Simulation summary

compound; theory; remark; result
amorphous C64Si19B17 at 2.982 g/cm³; r²SCAN+rVV10; a learned potential made the glass; "specific heat capacity in the harmonic approximation at 100 K 0.133 J/(g K); specific heat capacity in the harmonic approximation at 150 K 0.292 J/(g K); specific heat capacity in the harmonic approximation at 200 K 0.461 J/(g K); specific heat capacity in the harmonic approximation at 250 K 0.623 J/(g K); specific heat capacity in the harmonic approximation at room temperature 0.769 J/(g K); specific heat capacity in the harmonic approximation at 400 K 1.00 J/(g K)"
melt-quenched amorphous Ge28As31Te16Se25; r²SCAN+rVV10; a learned potential made the glass; "specific heat capacity in the harmonic approximation at 500 K 0.292 J/(g K); specific heat capacity in the harmonic approximation at 600 K 0.294 J/(g K)"